DFT results

compound	symmetry	functional	ΔE_f [eV per atom]
Ag3Cu3Al	No. 160	SevenNet-l3i5 (machine-learned potential)	0.0
Ca2Sb2O7	P3121	r²SCAN	-2.4
CsIBr4	C2/c	r²SCAN+rVV10	-0.8
Tl3Np2PuSe6	No. 12	r²SCAN+rVV10	-1.4